First-principles data

formula; space group; functional; result
BiGa2SbO8; Cmmm; DFT (r2SCAN); "energy above the convex hull 60 meV atom⁻¹; energy of cohesion 4.34 eV/atom; density 7.37 g/cc; spin-orbit-corrected formation energy per atom -1.527 eV/atom"
La3NbO7; Pnma; DFT (r2SCAN); "energy above the convex hull 0.0 meV atom⁻¹; energy of cohesion 7.04 eV/atom; density 6.20 g/cc"